## Sc/AlGaN2(0001) interface
r2SCAN results
interfacial energy: -4.94 J/m²

## rutile-type RuO2(110) grown on tetragonal Ag2BaGeS4(001)
r2SCAN+rVV10 results
minimum interfacial distance: 1.80 Å
potential step due to the interface dipole: 0.484 eV

## monoclinic ScGeF7 (P21/m, no. 11), holes
r2SCAN+SOC results
remark: The holes are so heavy that they may hop rather than move in bands, which the calculation assumes
(PF/τ)_max (300 K): 7.1 ×10¹⁰ W/(m K² s)
(PF/τ)_max (600 K): 14 ×10¹⁰ W/(m K² s)
(PF/τ)_max (900 K): 16 ×10¹⁰ W/(m K² s)

## Cu3Te2Se (Imm2)
r2SCAN results
partial DOS of Cu 3d states at EF per eV and Cu atom: 0.41
partial DOS of Te 5s states at EF per eV and Te atom: 0.014
partial DOS of Te 5p states at EF per eV and Te atom: 1.07
partial DOS of Se 4p states at EF per eV and Se atom: 0.67

## tetragonal CsIn2Bi2 (I4/mmm, no. 139)
r2SCAN+rVV10 results
interband ε2 at 3 eV: 11
interband ε2 at 5 eV: 5.5

## tetragonal ordered MgTe0.8S0.2 (I-4m2, no. 119), holes
HSE06+SOC results
thermoelectric power at 600 K and a carrier density of 1e+18 cm⁻³: 616 μV K⁻¹
thermoelectric power at 600 K and a carrier density of 1e+19 cm⁻³: 420 μV K⁻¹
thermoelectric power at 600 K and a carrier density of 1e+20 cm⁻³: 240 μV K⁻¹
thermoelectric power at 600 K and a carrier density of 1e+21 cm⁻³: 102 μV K⁻¹

## monoclinic ScTaPt4 (C2/m, no. 12)
r2SCAN results
real part ε1 of the complex permittivity for 633 nm light: 5.3
imaginary dielectric function ε2(633 nm): 16

## orthorhombic Cu4Au3Al (Immm, no. 71)
r2SCAN results
shortest Cu–Cu distance: 2.53 Å
Cu–Au nearest-neighbor distance: 2.64 Å
Au–Al nearest-neighbor distance: 2.69 Å

## orthorhombic Ba2AuPaTe5 (Cmc21, no. 36)
r2SCAN+rVV10 results
energy above the convex hull: 0.0 meV atom⁻¹
cohesive energy of the solid: 4.40 eV per atom
crystallographic density Dx: 7.15 g/cm3
E_form (SOC): -1.337 eV per atom

## orthorhombic Hf3RhO (Cmcm, no. 63)
r2SCAN results
magnetic moment: 0.00 Bohr magnetons per atom

## tetragonal Na4SnSe4 (P-421c, no. 114), at 300 K
r2SCAN+rVV10 results
median mean free path Λ of thermal energy carriers: 10 nm
median group velocity of heat-carrying phonons: 1.6 km s⁻¹
thermal-conductivity-weighted median phonon lifetime: 5.8 ps

## Sr(OH)2 (Pnma), on the r2SCAN structure
RPA results
E_f: -1.98 eV per atom
experiment: formation enthalpy = -969 kJ/mol